{"formula": "NaCrGe2O6 pyroxene", "xc": "HSE06 hybrid DFT", "calculated lowest direct bandgap [eV]": 4.66}
{"formula": "trigonal Y2CClF", "sg": "P3m1", "xc": "HSE06 hybrid DFT", "calculated lowest direct bandgap [eV]": 2.15, "calculated electronic band gap Eg with SOC included [eV]": 2.03}